Computed values

Pt2YCa (space group P4/mmm) | r²SCAN | Ca 3d projected DOS at the Fermi level (states/eV per Ca atom): 0.29 | Y 4d projected DOS at the Fermi level (states/eV per Y atom): 0.51 | Pt 5d projected DOS at the Fermi level (states/eV per Pt atom): 0.14
K40BiCu7O16Se8 (space group Imm2) | HSEsol | ΔEf: -1.14 eV atom⁻¹
AlCoBi2O6 (space group R3) | r2SCAN+U | high-frequency dielectric constant: 6.53 | phonon contribution to the static permittivity: 41.6 | n: 2.55 | birefringence: 0.075 | R (below Eg): 0.191 | electronic polarizability αe: 17.1 Å³ per formula unit
AuSrF6 (space group P-1) | r2SCAN shifted to the HSE06 gap | calculated optical absorption onset relative to Eg: 0.03 eV | energy at which direct absorption first reaches 10 per micrometre: 2.61 eV | 589 nm absorption coefficient due to k-conserving transitions: 0.00 per μm | ideal PCE at 0.5 μm absorber thickness (direct transitions only): 6.8 %
W2In3Se7 (space group P-6), (0001) slab | r2SCAN+rVV10 | surface energy: 0.13 J/m2
NbBa3P3O (space group Pnma), (001) slab, Ba3P termination above 2 P, from the bulk band edges | HSE | surface electron affinity χ: 1.75 eV
CoHfP (space group Pnma), (210) slab, P termination above Hf | r²SCAN | vacuum work function: 4.02 eV
WSTe (space group F-43m) | PET-OMAD-S (machine-learned potential) (remark: without LO-TO splitting) | top zone-centre optical mode: 415 cm^-1
Cs4KNiO4 (space group Pbca) | r2SCAN+U | mass per unit volume: 4.49 g/cm^3 | energy relative to competing phases: 17 meV atom⁻¹
Y4Te2SeS4 (space group C2/m) | r2SCAN + SOC | intrinsic S(900 K) along the σ_max axis: -993 μV/K | intrinsic Seebeck coefficient along the second most conductive axis at 900 K: 563 μV/K | Seebeck coefficient α without doping (third most conductive axis, T = 900 K): 286 μV/K
Zn4Ni3 (space group P63/m), In_Zn (next to 9 Ni and 3 Zn), 1 in every 16 substituted | SG4 | density of states within about 0.4 eV of the Fermi energy: 0.528 states/eV per atom
Cd2SeTe (001) contacted by beryllium | r2SCAN with HSE06 band edges (remark: this method failed a lab check: a barrier's change between two contacts on one III–V crystal; this method failed a lab check: a barrier's change between two nitrides or other such compounds on Si or Ge) | electron barrier height: -0.05 eV | hole barrier height: 1.14 eV